GdRbSe2 [R-3m, no. 166] by DFT-PBE => conventional cell volume (hexagonal axes, Z = 3) 382.7 Å³
ClIPd [P21/c, no. 14] by r2SCAN+rVV10 => cell volume V 331.9 Å³, number of atoms in the cell 12
Pb7Se6Te [R3m, no. 160] by MACE-MPA-0 (machine-learned potential) => unit cell volume (hexagonal axes) 1687 Å³, number of formula units Z 3
HfSe12Sn5 [C2, no. 5] by DFT-HSE06 (remark: doubtful: it relaxed to a cell whose proportions differ from the given one's by over 8%) => volume of the conventional unit cell (36 atoms) 1346 Å³
C10H14B2Cl4N2O4Pt [P-1, no. 2] by r2SCAN+rVV10 => unit cell volume (Z = 1) 409.6 Å³
Cd2Pb8SSe3Te6 [Pm, no. 6] by DFT-r2SCAN (remark: doubtful: the cells may differ in a second way, such as a distortion that only some of them made, so their differences needn't come from the stated change) => volume of the unit cell (20 atoms) 690.7 Å³
Na2NbO6Ta [R-3, no. 148] by MS2 => conventional cell volume (hexagonal axes) 358.3 Å³, number of atoms in the cell 30
boron suboxide (B6O) [R-3m, no. 166] by PET-MAD-S 1.6+D3(BJ) (machine-learned potential) => volume of the conventional unit cell (hexagonal axes) 302.1 Å³, number of formula units Z 6
Cu6La2Sr [P6/mmm, no. 191] by DFT-r2SCAN => unit cell volume 189.5 Å³, number of formula units Z 1, volume per atom 21.05 Å³
Se2Te3Zn5 [C2, no. 5] by PET-MAD-S 1.6 (machine-learned potential) => cell volume V 521.3 Å³, number of formula units Z 2
Mo3S5Se [Cm, no. 8] by GFN1-xTB (tight binding) (remark: doubtful: it relaxed to a cell whose proportions differ from the given one's by over 8%) => unit cell volume (18 atoms) 325.5 Å³, volume per atom 18.08 Å³
C8H16Cl2N4O2 [P21] by r2SCAN+rVV10 => unit cell volume 574.7 Å³, number of formula units Z 2, volume per atom 8.980 Å³